Computed values

LDA run on tetragonal VAuAg2Se4 (space group P-42m, no. 111) (remark: doubtful: it includes the strain energy of another functional's geometry) finished: excess enthalpy over a mechanical mixture of P-43m Au3VSe4 and P-43m Ag3VSe4 = -0.121 meV/atom